Calculated properties

Compound & Symmetry & Method & Remark & Result \\
\hline
MnPtNi₆ intermetallic & P4/mmm, tetragonal & PBE & - & cell volume V (8 atoms) 94.45 Å³ \\
ordered Hf₀.₂₅Ti₀.₇₅O₂ & Cm, monoclinic & GFN1-xTB (tight binding) & doubtful & cell volume V 268.9 Å³; number of atoms in the cell 24 \\
Zn₅S₃Te₂ & R3m, rhombohedral & Stillinger-Weber (force field) & - & unit cell volume (hexagonal axes) 699.8 Å³; number of formula units Z 3; volume per atom 23.33 Å³ \\
Sc₄C₂SSe & P-6m2, hexagonal & PBEsol & - & unit cell volume 122.8 Å³; number of atoms in the cell 8; volume per atom 15.36 Å³ \\
potassium lead iodide K₂PbI₄ & C2/m, monoclinic & MACE-MPA-0 (machine-learned potential) & - & volume of the unit cell 645.5 Å³; number of atoms in the cell 14; volume per atom 46.11 Å³ \\
SrHf(AsO₄)₂ & C2/m, monoclinic & r2SCAN & - & unit cell volume 356.4 Å³; number of formula units Z 2; volume per atom 14.85 Å³ \\
rubidium chromium fluoride RbCr₂F₆ & F222, orthorhombic & r2SCAN+U & - & volume of the conventional unit cell 1266 Å³; number of atoms in the cell 72 \\
strontium lead titanium oxide Sr₂PbTiO₆ & P4/mmm, tetragonal & PBE & - & volume of the unit cell 141.0 Å³; number of atoms in the cell 10 \\
wolframite-type MnWO₄ & - & PBE+U & - & volume of the conventional unit cell 145.2 Å³; number of formula units Z 2 \\
B3 MgS & - & r2SCAN+rVV10 & - & unit-cell volume 180.0 Å³; number of formula units Z 4 \\
BaSrZn₄ intermetallic & Imm2, orthorhombic & PBEsol & - & volume of the unit cell 283.2 Å³; number of formula units Z 2 \\
europium protactinium oxide Eu₄Pa₃O₁₂ & P1, triclinic & r2SCAN & - & conventional cell volume 294.3 Å³; number of atoms in the cell 19 \\